Calculations on Ag2SiS3 (C2/c) with r2SCAN yield a bulk modulus (K) of 37.6 GPa.
With r2SCAN, we obtain for amorphous Mo-Ni-Nb (32 at.% Ni and 12 at.% Nb, balance Mo) (remark: a learned potential made the glass; this method failed its lab check) a thermal conductivity at 300 K of 7.23 W/m·K, an electron thermal conductivity at 300 K of 6.42 W/m·K and a phonon thermal conductivity at 300 K of 0.81 W/m·K.
Calculations on the Ti3Sb–H-terminated diamond(001) interface with r2SCAN yield an interfacial energy γ of 0.69 J/m2.
With r2SCAN, we obtain for Hf2MoZn intermetallic (P4/mmm) an intensity reflection coefficient at 450 nm of 45 %, an intensity reflection coefficient at 550 nm of 45 %, an intensity reflection coefficient at 633 nm of 45 % and an intensity reflection coefficient at 650 nm of 45 %.